Computed values

Compound	Space group	Method	Polar well depth ΔE per atom (upper bound) [meV per atom]	Energy of the nonpolar reference structure relative to the polar phase [meV per atom]
BaCaMgBi2	Cmc21	r2SCAN+rVV10	35.1	35.1